Calculated properties

orthorhombic CaV2O5 (space group Pmmn), V 2p XPS peak, reference: vanadium, in space group 229; r²SCAN; initial state part of the shift 1.48 eV
β-Cu2V2O7, Cu 2p XPS peak, reference: copper, in space group 225; r²SCAN (remark: Divalent Cu's line probably comes out about 2 eV too low, so even the shift's sign may be wrong); initial state part of the shift -0.76 eV